DFT results

LuThRh8B8 in P-4m2, (001) surface by RPBE => RPBE-calculated carbon adsorption energy ΔE_C* 2.10 eV
YIr3B2 in P6/mmm, (11-21) surface, slab: large by RPBE => RPBE-calculated carbon adsorption energy ΔE_C* 1.76 eV, RPBE-calculated oxygen adsorption energy ΔE_O* -1.09 eV, RPBE adsorption energy difference E_ads(C) − E_ads(O) 2.852 eV